Computed values

When Cd1 P1 Sb1 Sn1 [Cc] is calculated with r2SCAN + spin-orbit coupling (remark: The undoped crystal's own electrons and holes change the coefficient by 10 μV/K or more up to 10¹⁸ per cm³ at 600 K and up to 10¹⁹ at 900 K, and the second set's often at heavier doping and lower temperature too. Those values, of which some even have their sign reversed, hang on the gap, and on giving electrons and holes the same relaxation time. r2SCAN usually makes a gap too narrow. HSE06 gives these bands a gap of 0.56 eV), the S (undoped, third-best conducting axis, 300 K) is -383 μV K⁻¹, the S (undoped, third-best conducting axis, 600 K) is -202 μV K⁻¹ and the S (undoped, third-best conducting axis, 900 K) is -144 μV K⁻¹.
We ran HSE06 + spin-orbit coupling on O1 Te1 Zr1 [P4/nmm] and found that its thermoelectric power of the undoped crystal parallel to the a axis at 600 K is 430 μV K⁻¹, its thermoelectric power of the undoped crystal parallel to the a axis at 900 K is 322 μV K⁻¹, its undoped c-axis Seebeck coefficient at 600 K is 234 μV K⁻¹ and its undoped c-axis Seebeck coefficient at 900 K is 223 μV K⁻¹.